Q: What does DFT-HSE06 give for ordered Rb0.5Cs0.5NaSe0.5S0.5 (Imm2)?
A: The volume of the conventional unit cell (24 atoms) is 745.2 Å³.